{"formula": "potassium iron(II) fluoride (KFeF₃)", "sg": "Pm-3m", "xc": "DFT (r2SCAN)", "E_f [eV per atom]": -2.7}
{"formula": "AuInSe₂", "sg": "I-42m", "xc": "r2SCAN+rVV10", "E_f [eV per atom]": -0.4}
{"formula": "Hg₂PaBr₅", "sg": "I4/mmm", "xc": "r2SCAN+rVV10", "E_f [eV per atom]": -1.1}
{"formula": "LiSnP", "sg": "R-3m", "xc": "r2SCAN+rVV10", "E_f [eV per atom]": -0.4}